Simulation summary

| Formula | Space group | System | experiment | Functional | Remark | Result |
|---|---|---|---|---|---|---|
| Ag2PbP2O7 | P-1 | - | - | r2SCAN meta-GGA | - | mass per unit volume 5.93 g/cm^3; formation energy ΔEcp relative to the most competing phases 4 meV per atom; cohesive energy per atom 4.68 eV atom⁻¹ |
| ThPt5 | F-43m | - | - | r2SCAN meta-GGA | - | mass per unit volume 18.55 g/cm^3; cohesive energy per atom 6.56 eV atom⁻¹; D(EF) 0.553 per eV per atom |
| Nb5Sb2Te2 | C2/m | - | - | r2SCAN+rVV10 | - | mass per unit volume 8.25 g/cm^3; formation energy ΔEcp relative to the most competing phases 19 meV per atom; cohesive energy per atom 5.37 eV atom⁻¹; D(EF) 0.48 per eV per atom |
| BaAg2MnO6 | P1 | - | - | r2SCAN meta-GGA | - | mass per unit volume 5.68 g/cm^3; formation energy ΔEcp relative to the most competing phases 27 meV per atom; cohesive energy per atom 4.16 eV atom⁻¹; D(EF) 0.28 per eV per atom |
| CaN6 | P21/m | - | CaN6 (Fddd): density 2.2 g/cm³ | HSE06 hybrid DFT | - | mass per unit volume 2.149 g/cm^3; average distance from each atom to its closest neighbor 1.352 angstrom; a 5.178 angstrom; unit-cell parameter b 3.647 angstrom; c lattice constant 10.24 angstrom; β (conventional cell) 97.11 deg |
| RuSi4P4 | P1 | - | - | r2SCAN+rVV10 | - | mass per unit volume 3.72 g/cm^3; formation energy ΔEcp relative to the most competing phases -85 meV per atom; cohesive energy per atom 4.88 eV atom⁻¹ |
| Na2Cu(SO4)2 | C2/m | - | - | r2SCAN+U | - | mass per unit volume 2.97 g/cm^3; formation energy ΔEcp relative to the most competing phases 18 meV per atom |
| Ba6AgIn3 | Amm2 | - | - | r2SCAN+rVV10 | - | mass per unit volume 4.99 g/cm^3; formation energy ΔEcp relative to the most competing phases 62 meV per atom; cohesive energy per atom 2.82 eV atom⁻¹; D(EF) 0.70 per eV per atom |
| CsAu3In4 | Pnma | no spin | - | r2SCAN meta-GGA | - | mass per unit volume 8.27 g/cm^3; cohesive energy per atom 2.82 eV atom⁻¹; D(EF) 0.387 per eV per atom |
| Ti2GeO3 | C2 | - | - | r2SCAN+U | - | mass per unit volume 4.45 g/cm^3; formation energy ΔEcp relative to the most competing phases 148 meV per atom |
| amorphous Fe45B29W14Mn12 | - | - | - | r2SCAN meta-GGA | a learned potential made the glass | mass density ρm 9.411 g/cm^3; average coordination number Z 11.841; average distance between bonded atoms 2.472 angstrom; ΔEf 0.047 eV atom⁻¹ |
| BaIr4Sn2Sb10 | C2/m | - | - | r2SCAN+rVV10 | - | mass per unit volume 9.57 g/cm^3; formation energy ΔEcp relative to the most competing phases -52 meV per atom; cohesive energy per atom 4.50 eV atom⁻¹ |
| Ba2Zn3 | R-3m | - | - | r2SCAN meta-GGA | - | mass per unit volume 4.685 g/cm^3; average distance from each atom to its closest neighbor 3.169 angstrom; a 4.727 angstrom; c lattice constant 25.87 angstrom; first-shell ⟨d⟩ at the Zn site 3.114 angstrom |
| amorphous 61.1SiO2-22.9Al2O3-16La2O3 (mol%) | - | - | - | a learned potential | - | ρ_mass 3.476 g/cm^3; number density 70.537 atoms/nm³; average cation coordination 4.772 |
| amorphous Fe60Co20B20 | - | - | - | r2SCAN meta-GGA | a learned potential made the glass | dens. 7.54 g/cm^3 |
| LiAgTe | Cmme | - | - | HSE06 hybrid DFT | - | mass per unit volume 4.856 g/cm^3; average distance from each atom to its closest neighbor 2.705 angstrom; a 6.519 angstrom; unit-cell parameter b 7.427 angstrom; c lattice constant 6.848 angstrom; average distance from the Te site to its 6 nearest neighbors 2.755 angstrom |
| C14H24Sn2 | C2/m | - | - | HSE06+D3 | - | mass per unit volume 1.640 g/cm^3; average distance from each atom to its closest neighbor 1.145 angstrom; a 14.57 angstrom; unit-cell parameter b 10.91 angstrom; c lattice constant 5.743 angstrom; β (conventional cell) 107.6 deg |
| FeNi2AuN | P4/mmm | - | - | r2SCAN meta-GGA | - | mass per unit volume 11.3 g/cm^3 |
| Bi14O16(SeO4)5 | C2 | - | - | r2SCAN meta-GGA | - | mass per unit volume 7.91 g/cm^3 |
| LaNiSb2 | I4/mmm | - | - | r2SCAN meta-GGA | - | mass per unit volume 7.43 g/cm^3 |
| amorphous 52.1Al2O3-18.8Nb2O5-29.1HfO2 (mol%) | - | - | - | r2SCAN+rVV10 | a learned potential made the glass | mass density ρm 4.847 g/cm^3; elastic modulus 135.871 GPa; average cation CN 5.088; average distance between bonded atoms 1.912 angstrom; ΔEf -3.207 eV atom⁻¹ |
| Gd2Y2O4TeF2 | P21/c | - | - | r2SCAN meta-GGA | - | mass per unit volume 6.52 g/cm^3; formation energy ΔEcp relative to the most competing phases 14 meV per atom; cohesive energy per atom 6.61 eV atom⁻¹ |
| Mn2Fe3Si5 | P4/mnc | - | - | r2SCAN meta-GGA | - | mass per unit volume 5.52 g/cm^3; formation energy ΔEcp relative to the most competing phases 209 meV per atom; cohesive energy per atom 4.50 eV atom⁻¹; D(EF) 0.29 per eV per atom |
| amorphous Ge29Te71 | - | - | - | r2SCAN+rVV10 | a learned potential made the glass | dens. 5.40 g/cm^3 |
| amorphous 87SiO2-9.6Y2O3-3.4La2O3 (mol%) | - | - | - | r2SCAN+rVV10 | a learned potential made the glass | mass density ρm 3.002 g/cm^3; elastic modulus 60.171 GPa; average cation CN 4.443; average distance between bonded atoms 1.846 angstrom; ΔEf -3.152 eV atom⁻¹ |
| TaMo7 | Im-3m | - | - | r2SCAN meta-GGA | - | mass per unit volume 11.12 g/cm^3; formation energy ΔEcp relative to the most competing phases 7 meV per atom; cohesive energy per atom 5.99 eV atom⁻¹; D(EF) 0.50 per eV per atom |
| PtCoPb2O6 | R-3 | - | - | r2SCAN meta-GGA | - | mass per unit volume 10.41 g/cm^3; average distance from each atom to its closest neighbor 2.080 angstrom; a 5.621 angstrom; c lattice constant 13.37 angstrom; average distance from the Co site to its 6 nearest neighbors 2.030 angstrom |
| amorphous Fe82P18 | - | - | - | r2SCAN meta-GGA | a learned potential made the glass | mass density ρm 7.166 g/cm^3; average coordination number Z 12.29; average distance between bonded atoms 2.567 angstrom; ΔEf -0.082 eV atom⁻¹ |
| ThCr2Si2-type NdCo2P2 | - | - | - | r2SCAN meta-GGA | - | mass per unit volume 7.26 g/cm^3 |
| amorphous Sb21Si5Se74 | - | - | - | a learned potential | the network and its density may be an artifact of the potential | ρ_mass 4.653 g/cm^3; number density 32.805 atoms/nm³ |
| SiTeSe | C2/m | - | - | r2SCAN+rVV10 | elastically unstable | mass per unit volume 4.41 g/cm^3 |
| Ba2Sr3Pd | Cmcm | - | - | DFT (PBEsol) | - | mass per unit volume 4.00 g/cm^3; formation energy ΔEcp relative to the most competing phases 24 meV per atom; D(EF) 0.75 per eV per atom |